Computed values

Calculations on Tl2Sr3Cl8 [C2/m, no. 12] with r2SCAN+rVV10 yield an energy spacing of the two uppermost valence bands of 0.09 eV. Calculations on K2Bi2Al2O7 [P-3m1, no. 164] with r²SCAN yield an energy spacing of the two uppermost valence bands of 0.03 eV. With r2SCAN+rVV10, we obtain for K3TlBi2S6 [C2/m, no. 12] an energy spacing of the two uppermost valence bands of 0.03 eV. Calculations on strontium zinc oxide (SrZnO2) [R-3m, no. 166] with r²SCAN yield an energy spacing of the two uppermost valence bands of 0.00 eV.